compound, symmetry, functional, wavenumber of the lowest-lying optical phonon at the Brillouin zone centre (negative if imaginary) [1/cm]
SrHSBr, P63mc, HSE06 hybrid DFT, 12.04